crystal, space group, functional, result
GeS, R3m, PBEsol, unit cell volume (hexagonal axes) 115.9 Å³; number of formula units Z 3
wurtzite InAs, P63mc, GFN1-xTB (tight binding), unit cell volume 112.4 Å³; number of formula units Z 2